DFT results

Task: estimate the DFT (r2SCAN) result for a C interstitial in HfN3Zr5 (Cmmm, orthorhombic).
Answer: binding energy of one added C atom 1.14 eV, volume that one added C atom takes up 0.8 Å³ and change of the cell's net moment with one C atom added 0.00 μB